ordered Sn0.5Ge0.25Si0.25 (C2/m, #12) by PET-OMat-S (machine-learned potential) → unit cell volume 463.6 Å³, number of atoms in the cell 16
ZrSn3S5Se3 (R3m, #160) by HSE06 → cell volume V (hexagonal axes, 36 atoms) 901.0 Å³
RbKF2 (Fm-3m, #225) by r2SCAN → cell volume 283.9 Å³, number of formula units Z 4, volume per atom 17.74 Å³
AlMo3N5 (P2/c, #13) by r2SCAN → unit-cell volume (72 atoms) 730.8 Å³, volume per atom 10.15 Å³
rutile MgF2 (P4_2/mnm, #136) by PET-MAD-S 1.6 (machine-learned potential) → unit cell volume 64.79 Å³, number of formula units Z 2
ZrTaNi4Si4 (Cmmm, #65) by SG4 → unit cell volume (20 atoms) 259.6 Å³
AgFeO3 (Pm-3m, #221) by r2SCAN → unit cell volume (5 atoms) 52.25 Å³
Ca2HgZnS4 (R3m) by vdW-DF2 → conventional cell volume (hexagonal axes) 673.6 Å³, number of formula units Z 3, volume per atom 28.07 Å³
BaNiO2 (Cmcm, #63) by PBEsol → conventional cell volume (16 atoms) 244.2 Å³
V6NiGe (Pm-3, #200) by PBEsol → conventional cell volume 101.3 Å³, number of atoms in the cell 8
Ga2VMoO6 (C2/c, #15) by r2SCAN+U → unit cell volume 494.0 Å³, number of atoms in the cell 40
TiTaNbIr (F-43m, #216) by WC → cell volume 254.6 Å³, number of formula units Z 4
TiHfCAs (P6_3mc, #186) by r2SCAN → cell volume V 116.8 Å³, number of atoms in the cell 8, volume per atom 14.60 Å³
EuNi4Sb2 (R-3m, #166) by HSE06 (remark: doubtful) → cell volume V (hexagonal axes, Z = 3) 376.9 Å³
AgAuGe2Se2S4 (Cm, #8) by HSE06+D3(BJ) → unit cell volume (Z = 2) 452.4 Å³
cubic CaTiO3 by r2SCAN → unit cell volume (Z = 1) 57.44 Å³
ferroelectric LiNbO3 by MACE-MPA-0 (machine-learned potential) → unit cell volume (hexagonal axes) 335.5 Å³, number of formula units Z 6
Zn2SSe (P3m1) by Stillinger-Weber (force field) → unit-cell volume (8 atoms) 170.6 Å³
Mo3Ge2 (P6_3/mmc, #194) by r2SCAN → unit-cell volume (10 atoms) 157.0 Å³
Cs2K2ZnBiSb (R3m, #160) by TPSSh → unit-cell volume (hexagonal axes) 1034 Å³, number of atoms in the cell 21
Hf3S2Te4 (P3m1, #156) by rev-vdW-DF2 → cell volume 244.7 Å³, number of formula units Z 1
ScFe2SiC (Cmcm, #63) by r2SCAN → unit cell volume 248.2 Å³, number of formula units Z 4
CrGe3 (P42/mnm) by r2SCAN → conventional cell volume (16 atoms) 270.2 Å³
trigonal Te (P3121) by PBEsol → volume of the unit cell (3 atoms) 95.47 Å³